compound  space group  functional  remark  result
stannite Cu2ZnGeSe4  -  PBE  -  unit-cell volume (16 atoms) 361.4 Å³
Ru2O3  C2/m  r2SCAN  -  conventional cell volume 215.2 Å³; number of atoms in the cell 20
La2CuNi2  Immm  vdW-DF3-opt1  -  unit-cell volume (10 atoms) 190.9 Å³
CrMnSe2  P-3m1  MACE-MPA-0 (machine-learned potential)  not the ground state  unit cell volume 77.24 Å³; number of formula units Z 1; volume per atom 19.31 Å³
Co  I4/mmm  PBEsol  -  conventional cell volume 21.36 Å³; number of atoms in the cell 2
Li3MgNi4O8  R-3m  r2SCAN  -  cell volume (hexagonal axes) 410.9 Å³; number of atoms in the cell 48
CaP  P-62m  r2SCAN  -  conventional cell volume (12 atoms) 289.1 Å³; volume per atom 24.09 Å³
Ba2Pb2HfZr3O12  P-4m2  PBEsol  -  conventional cell volume (20 atoms) 287.0 Å³
Ta3Si  I4/mmm  N12  -  volume of the conventional unit cell 132.8 Å³; number of atoms in the cell 8; volume per atom 16.61 Å³
CuSc2O3(TeO3)  Pca21  r²SCAN+rVV10  -  cell volume (Z = 4) 470.4 Å³
LiNa3I4  I-42m  PBEsol  -  unit cell volume 647.8 Å³; number of formula units Z 2
InGaNSb  P21/m  PBEsol  -  unit cell volume (Z = 2) 151.2 Å³; volume per atom 18.90 Å³
Au  -  r2SCAN  -  conventional cell volume 70.14 Å³; number of atoms in the cell 4
Rb2MgCl2Br2  I4/mmm  SevenNet-l3i5 (machine-learned potential)  -  volume of the unit cell 448.5 Å³; number of atoms in the cell 14; volume per atom 32.03 Å³
Cu4AuAgSn4  Pm  LDA  -  unit cell volume (Z = 1) 176.1 Å³
La3Pt2CuIn3  P-62m  HSE12s  -  unit cell volume 215.6 Å³; number of atoms in the cell 9; volume per atom 23.95 Å³
SmNiTl  P-62m  PBEsol  -  cell volume V 184.6 Å³; number of atoms in the cell 9
Sc2Co3In  P63/mmc  PET-OMat-S (machine-learned potential)  -  conventional cell volume 187.8 Å³; number of formula units Z 2
Ag2MnSiS3Se  Cm  PBEsol  -  unit cell volume (Z = 2) 339.8 Å³; volume per atom 21.24 Å³
BaSr4S5  Immm  r²SCANh  -  volume of the conventional unit cell (20 atoms) 572.6 Å³
Sr2Ca2Mg2P2BiSb  Cm  HSE06  -  volume of the unit cell (20 atoms) 579.5 Å³; volume per atom 28.98 Å³
Pt2CuGa4  P4/mmm  r2SCAN  -  unit cell volume (Z = 1) 108.9 Å³
K2AlF5  P4/mmm  r2SCAN  -  unit cell volume 128.6 Å³; number of formula units Z 1
(PHClF)(PClF2)  P1  r²SCAN+D4  -  unit cell volume 166.3 Å³; number of formula units Z 1; volume per atom 20.79 Å³
Zn2GeSiN4  I-42m  PET-OMat-S (machine-learned potential)  -  conventional cell volume 176.8 Å³; number of atoms in the cell 16; volume per atom 11.05 Å³
PdCo3SiGe3  Cm  r²SCAN+rVV10  -  volume of the unit cell (Z = 2) 213.3 Å³
Ag4Br3I  I-42m  PBEsol  -  unit cell volume 480.4 Å³; number of formula units Z 2
Ba2Pd3Sn4Ge  P-4m2  r2SCAN  -  unit-cell volume 249.9 Å³; number of atoms in the cell 10; volume per atom 24.99 Å³
Sc4FeBi  C2/c  PBEsol  -  cell volume (24 atoms) 527.4 Å³
NaCa2Si3O8(OH)  P-1  r2SCAN  -  unit-cell volume 382.7 Å³; number of formula units Z 2
Li2SiSO6  R3  LDA  -  cell volume V (hexagonal axes, Z = 3) 245.7 Å³
Co2Cu5  R-3m  MACE-MPA-0 (machine-learned potential)  -  cell volume (hexagonal axes) 245.6 Å³; number of atoms in the cell 21